Simulation summary

We ran r2SCAN on Ga4V2Sc (space group I4/mmm) and found that its Sc 3d partial density of states at the Fermi level per eV per Sc atom is 0.90, its V 3d partial density of states at the Fermi level per eV per V atom is 0.62, its Ga 4s partial density of states at the Fermi level per eV per Ga atom is 0.020 and its Ga 4p partial density of states at the Fermi level per eV per Ga atom is 0.15. We ran r2SCAN on Ti3Ge3Sb2As (space group P4/nmm) and found that its net spin moment is 0.00 μ_B/atom. When Ir2FeCr (space group Pmm2) is calculated with r2SCAN, the shortest Cr–Ir bond length is 2.63 Å and the shortest Fe–Ir bond length is 2.63 Å. We ran r2SCAN on NpSbS (space group P4/nmm) and found that its theoretical band gap is 0.00 eV.